Computed values

Zn2SSe (P-4m2) by GGA-PBEsol => unit cell volume 165.9 Å³, number of formula units Z 2, volume per atom 20.73 Å³
BeMo2O4 (Fd-3m) by r²SCAN => unit cell volume 530.3 Å³, number of formula units Z 8
BaMgF4 (Cmcm) by GGA-PBEsol => unit cell volume (24 atoms) 340.5 Å³
KAlHf2O6 (P4/mmm) by GGA-PBEsol => unit cell volume 130.4 Å³, number of atoms in the cell 10